DFT results

BiSn4Au3Ba2 (P-4m2, #115) / r2SCAN / Sn 5p electron count per atom (filled states) 3.0 / E_F-referenced center of mass of the occupied Sn 5p partial DOS -2.90 eV / Bi 6s electron count per atom (filled states) 1.8 / E_F-referenced center of mass of the occupied Bi 6s partial DOS -11.46 eV / Bi 6p electron count per atom (filled states) 3.3 / E_F-referenced center of mass of the occupied Bi 6p partial DOS -3.72 eV
Sc3PtGa2Al3 (P-62m) / r2SCAN / Sc 3d electron count per atom (filled states) 1.8 / E_F-referenced center of mass of the occupied Sc 3d partial DOS -2.05 eV / Pt 5d electron count per atom (filled states) 9.0 / E_F-referenced center of mass of the occupied Pt 5d partial DOS -4.43 eV / Ga 4s electron count per atom (filled states) 1.1 / E_F-referenced center of mass of the occupied Ga 4s partial DOS -7.01 eV
CeNiSnH (Pnma) / r2SCAN / Sn 5s electron count per atom (filled states) 1.4 / E_F-referenced center of mass of the occupied Sn 5s partial DOS -7.65 eV / Sn 5p electron count per atom (filled states) 2.8 / E_F-referenced center of mass of the occupied Sn 5p partial DOS -2.58 eV / H 1s electron count per atom (filled states) 1.1 / E_F-referenced center of mass of the occupied H 1s partial DOS -5.58 eV
Sc4SbSe2 (Cmcm, #63) / r2SCAN / Se 4p electron count per atom (filled states) 4.7 / E_F-referenced center of mass of the occupied Se 4p partial DOS -5.26 eV
AcAs2O6Cl (C2/c, #15) / r2SCAN / Ac 6d electron count per atom (filled states) 1.1 / actinium 6d band centre (filled states only, valence band top at zero) -2.35 eV / Ac 5f electron count per atom (filled states) 0.4 / actinium 5f band centre (filled states only, valence band top at zero) -1.60 eV / As 4s electron count per atom (filled states) 0.5 / arsenic 4s band centre (filled states only, valence band top at zero) -8.68 eV
LiBC4O8 (Pnma, #62) / r2SCAN / B 2p electron count per atom (filled states) 1.1 / boron 2p band centre (filled states only, valence band top at zero) -7.40 eV / C 2p electron count per atom (filled states) 1.9 / carbon 2p band centre (filled states only, valence band top at zero) -6.55 eV / O 2p electron count per atom (filled states) 4.6 / oxygen 2p band centre (filled states only, valence band top at zero) -3.73 eV
NiFe7 (Im-3m, #229) / r2SCAN / Fe 3d electron count per atom (filled states) 6.8 / E_F-referenced center of mass of the occupied Fe 3d partial DOS -2.51 eV / Ni 3d electron count per atom (filled states) 8.7 / E_F-referenced center of mass of the occupied Ni 3d partial DOS -3.12 eV
BiAcOSe2 (P4/nmm, #129) / r2SCAN+rVV10 / Ac 5f electron count per atom (filled states) 0.4 / actinium 5f band centre (filled states only, valence band top at zero) -1.63 eV / O 2p electron count per atom (filled states) 4.6 / oxygen 2p band centre (filled states only, valence band top at zero) -1.85 eV / Se 4p electron count per atom (filled states) 4.5 / selenium 4p band centre (filled states only, valence band top at zero) -1.66 eV